We ran r2SCAN+U on KFeTeO6 (P312) and found that its sizes of spin moments (with spin-orbit coupling, Fe) is 2.76 μB and its net spin moment (with spin-orbit coupling) is 3.00 μB per formula unit.
When Ti2RuSi (Pmmn) is calculated with r2SCAN meta-GGA, the net moment is 0.00 μB per atom.
We ran GGA-PBEsol on TiCo (Pm-3m) ((110) biaxial strain, ε∥ = +2%, ε⊥ = 0) and found that its mean distance to the nearest neighbour is 2.563 Å, its shortest distance from Co to its first shell of neighbours is 2.563 Å and its longest distance from Co to its first shell of neighbours is 2.597 Å.
We ran HSE06 hybrid DFT on valence-band holes in PrAgPb (P6_3mc) and found that its highest power factor over relaxation time (300 K) is 0.38 ×10¹⁰ W/(m K² s), its highest power factor over relaxation time (600 K) is 2.1 ×10¹⁰ W/(m K² s) and its highest power factor over relaxation time (900 K) is 5.4 ×10¹⁰ W/(m K² s).
We ran r2SCAN+rVV10 with HSE06 band edges on tetragonal Nb4O5(100) deposited on cubic silver hexafluoroantimonate (110) (remark: this method failed a lab check: a barrier's change between two metals on one substrate) and found that its electron barrier is -0.03 eV and its hole barrier is 3.37 eV.
When Cs2NiFe(CN)6 (Fm-3m) is calculated with HSE06 hybrid DFT, the calculated band gap is 5.30 eV.
We ran HSE06 hybrid DFT on a silicon dopant on an arsenic site in SrAsH (P2_1/m) (1 of 16 replaced) and found that its calculated gap between filled and empty levels is 0.553 eV, its net spin moment of the cell is 1 μB and its largest spin moment on one atom is 0.206 μB.
When Pd5TlSb (P4/mmm) is calculated with r2SCAN meta-GGA, the shear modulus is 45 GPa and the Young's modulus is 121 GPa.